Computed values

With r2SCAN meta-GGA, we obtain for D022 TiAl3 [I4/mmm] a unit cell volume (8 atoms) of 125.1 Å³.
Calculations on chalcopyrite AgInSe2 [I-42d] with DFT (PBEsol) yield a unit cell volume of 437.1 Å³ and a number of atoms in the cell of 16.